Task: estimate the revTPSS result for pyrite-type MnSe₂.
Answer: unit cell volume 250.3 Å³ and number of atoms in the cell 12

Q: What does PET-MAD-S 1.6 (machine-learned potential) give for ordered ZnSe₀.₄Te₀.₆ (space group R3m, #160)?
A: The cell volume V (hexagonal axes) is 785.1 Å³ and the number of atoms in the cell is 30.

Task: estimate the MEAM (force field) result for NiCo (space group Pm-3m).
Answer: unit cell volume (Z = 1) 22.09 Å³ and volume per atom 11.05 Å³

Task: estimate the r²SCAN+rVV10 result for AsCsTe₃Zn (space group P2₁/m, #11).
Answer: unit cell volume 417.6 Å³, number of formula units Z 2 and volume per atom 34.80 Å³

Q: What does HSE12s give for AsKLiRb (space group F4̄3m, #216)?
A: The volume of the unit cell (16 atoms) is 519.8 Å³ and the volume per atom is 32.49 Å³.

Task: estimate the r2SCAN result for AgBiO₄Zn (space group Imma, #74).
Answer: volume of the unit cell (28 atoms) 385.3 Å³

Q: What does PBEsol give for BiSc₈Sn₃ (space group I4mm, #107)?
A: The unit-cell volume is 557.6 Å³ and the number of atoms in the cell is 24.

Q: What does revPBE give for Al₂Cu (space group P4/mmm, #123)?
A: The unit cell volume is 50.34 Å³, the number of atoms in the cell is 3 and the volume per atom is 16.78 Å³.

Q: What does LDA give for CdZr2Al (space group P4/mmm)?
A: The cell volume is 75.83 Å³, the number of formula units Z is 1 and the volume per atom is 18.96 Å³.

Task: estimate the r2SCAN result for AsCu₃Te₄ (space group I4̄2m, #121).
Answer: unit-cell volume (16 atoms) 423.8 Å³ and volume per atom 26.49 Å³

Q: What does r2SCAN give for InPd₂Ti₂ (space group P4/mbm, #127)?
A: The unit cell volume (10 atoms) is 169.2 Å³.

Task: estimate the PBE result for MgZn2O3 (space group Imm2).
Answer: volume of the unit cell (Z = 2) 147.7 Å³

Task: estimate the r2SCAN result for NiFeV4O12 (space group C2/m).
Answer: unit cell volume (Z = 2) 400.0 Å³

Q: What does LDA give for Mg2AlSi (space group Amm2)?
A: The unit cell volume (8 atoms) is 154.0 Å³ and the volume per atom is 19.25 Å³.

Q: What does optB88-vdW give for K3LiF4 (space group Pm-3m)?
A: The volume of the unit cell is 137.8 Å³ and the number of atoms in the cell is 8.

Task: estimate the PBEsol result for RbLi2PBr6 (space group R-3).
Answer: unit cell volume (hexagonal axes, 30 atoms) 915.5 Å³